| Crystal | Space group | Theory | Remark | Result |
|---|---|---|---|---|
| amorphous Nb49Ta31Zr20 oxide | - | r2SCAN+rVV10 | a learned potential made the glass | mass density 5.514 g/cc; elastic modulus 81.048 GPa; mean number of nearest neighbours around a cation 5.856; average nearest-neighbor bond length 2.003 angstrom; energy of formation -3.037 eV per atom |
| amorphous Si70P16Ca14 oxide | - | r2SCAN+rVV10 | a learned potential made the glass; the cells have voids | mass density 2.43 g/cc |
| Ag<sub>6</sub>Si | R-3m | DFT-r2SCAN | - | ρ 9.425 g/cc; ⟨d<sub>NN</sub>⟩ 2.753 angstrom; lattice parameter a 4.579 angstrom; unit cell dimension c 19.66 angstrom; average Ag-site bond length (first coordination sphere) 2.950 angstrom |
| Zr<sub>4</sub>FePt | P4/mcc | DFT-r2SCAN | - | ρ 8.63 g/cc |